compound; space group; method; result
CsPbCO3H; No. 187; DFT-PBEsol; "cell volume V 122.2 Å³; number of formula units Z 1"
CsCoFeO4; No. 82; DFT-r2SCAN; cell volume V (Z = 2) 275.2 Å³
EuZnS2; No. 166; DFT-PBE; cell volume V (hexagonal axes, Z = 3) 251.1 Å³
FeZrF6; No. 2; r2SCAN+U; cell volume V (Z = 1) 123.7 Å³